* Sr4N2FBr (R-3m): GGA-PBEsol conventional cell volume (hexagonal axes) 506.9 Å³, number of formula units Z 3, volume per atom 21.12 Å³
* C12H10CuN6O3 (P-1): r2SCAN+rVV10 conventional cell volume (Z = 2) 606.1 Å³, volume per atom 9.470 Å³
* ScAl4GaN6 (Cm): GGA-PBEsol conventional cell volume (Z = 2) 216.2 Å³, volume per atom 9.006 Å³
* GaSiCN (P3m1): HSE conventional cell volume (Z = 2) 86.16 Å³, volume per atom 10.77 Å³
* Cs2PtF6 (Fm-3m): PET-MAD-S 1.6 (machine-learned potential) conventional cell volume (Z = 4) 734.6 Å³, volume per atom 20.41 Å³
* LaLuTaNbO8 (P2): r²SCAN conventional cell volume (Z = 1) 154.4 Å³
* marcasite-type iron diselenide: WC conventional cell volume (Z = 2) 99.31 Å³
* Mg2Sc2Cu (I4/mmm): r²SCAN conventional cell volume (10 atoms) 206.8 Å³, volume per atom 20.68 Å³
* ZrTaC2 (P-3m1): PET-OMat-S (machine-learned potential) conventional cell volume (12 atoms) 144.9 Å³
* AlGeO3 (R-3): r²SCAN conventional cell volume (hexagonal axes) 276.3 Å³, number of formula units Z 6
* Ta7Co (Pm-3): mBEEF conventional cell volume 133.3 Å³, number of formula units Z 1
* KScSn2O6 (Amm2): GGA-PBE conventional cell volume 276.2 Å³, number of atoms in the cell 20
* HfIr3 (Pm-3m): LDA conventional cell volume (4 atoms) 59.58 Å³
* Y2ZrScP2 (Immm): r²SCAN conventional cell volume 250.4 Å³, number of formula units Z 2, volume per atom 20.86 Å³
* SrIr2In2 (I4/mmm): r2SCAN+rVV10 conventional cell volume (10 atoms) 221.8 Å³
* Bi2IrSe5 (C2/m): r2SCAN+rVV10 conventional cell volume 828.8 Å³, number of formula units Z 4